First-principles data

formula & symmetry & functional & result \\
\hline
Dy2NpN4 & Pbam & DFT (r2SCAN) & total moment (4f moments not included) 0.00 μB per formula unit \\
Ba$_{2}$Nd$_{2}$Fe$_{4}$O$_{11}$ & Cmmm & r2SCAN+U & total moment (4f moments not included) 0.00 μB per formula unit \\
TmYCr2O8 & F222 & r2SCAN+U & total moment (4f moments not included) 2 μB per formula unit; magnetic polarization J with 4f moments omitted 0.15 T \\
Nd$_{3}$Ir & Pnma & DFT (r2SCAN) & total moment (4f moments not included) 0.36 μB per formula unit; magnetic polarization J with 4f moments omitted 0.035 T; percentage spin polarisation at E$_{F}$ without 4f moments 7 \\
SmCoB$_{5}$O$_{10}$ & P2$_{1}$/c & r2SCAN+U & total moment (4f moments not included) 3 μB per formula unit; magnetic polarization J with 4f moments omitted 0.23 T \\
Rb$_{3}$Tm$_{2}$PuS$_{6}$ & C2/m & r2SCAN+rVV10 & total moment (4f moments not included) 5 μB per formula unit; magnetic polarization J with 4f moments omitted 0.18 T \\
Tm$_{6}$CoBi$_{2}$ & P$\bar{6}$2m & r2SCAN+rVV10 & total moment (4f moments not included) 3.14 μB per formula unit; magnetic polarization J with 4f moments omitted 0.16 T; percentage spin polarisation at E$_{F}$ without 4f moments 43 \\
Sm$_{2}$CoGe$_{2}$ & C2/m & DFT (r2SCAN) & total moment (4f moments not included) 0.00 μB per formula unit \\
Tl$_{3}$Tm$_{3}$PaS$_{8}$ & R$\bar{3}$m & r2SCAN+rVV10 & total moment (4f moments not included) 0.00 μB per formula unit \\